Calculated properties

formula, space group, method, result
Cd2Hg8Se3S5Te2, C2, PBEsol, cell volume V 1118 Å³; number of formula units Z 2; volume per atom 27.96 Å³
La2PdCuZn4, Amm2, r2SCAN, volume of the unit cell 311.5 Å³; number of atoms in the cell 16
Cs3InGa8, I-4m2, r2SCAN, volume of the conventional unit cell 656.4 Å³; number of formula units Z 2
Mg18Zn8TiO27, R-3m, r2SCAN, "volume of the conventional unit cell (hexagonal axes, Z = 3) 1539 Å³; volume per atom 9.500 Å³"
La2Pd3AlGe4, P-4m2, r2SCAN, conventional cell volume 196.1 Å³; number of formula units Z 1
rock-salt PbTe, Fm-3m, SCAN+rVV10, volume of the unit cell (8 atoms) 270.7 Å³
ScAl4Bi4, P4/mmm, r2SCAN+rVV10, unit cell volume (9 atoms) 227.5 Å³; volume per atom 25.28 Å³
Ca2Bi2(PO4)3Cl, P1, r2SCAN+rVV10, unit cell volume (20 atoms) 282.0 Å³
BaZrO3, Pnma, r2SCAN, volume of the conventional unit cell (20 atoms) 312.2 Å³
Hf2NiPt5, Pbam, r2SCAN, conventional cell volume (Z = 2) 249.1 Å³; volume per atom 15.57 Å³
K3AlTe3, P21/c, r2SCAN+rVV10, volume of the unit cell 1074 Å³; number of atoms in the cell 28
Y2NAs, P3m1, PET-OMat-S (machine-learned potential), unit cell volume 99.34 Å³; number of formula units Z 1
TaFeGe, P-62m, PBEsol, volume of the conventional unit cell (Z = 3) 123.4 Å³
Pb3(B3O7)(NO3), Pnma, B3LYP, conventional cell volume (Z = 4) 997.6 Å³
VTaO4, Cmmm, PBE, cell volume 135.4 Å³; number of atoms in the cell 12
SrNiCuSi, R3m, r2SCAN, cell volume V (hexagonal axes) 226.7 Å³; number of formula units Z 3; volume per atom 18.89 Å³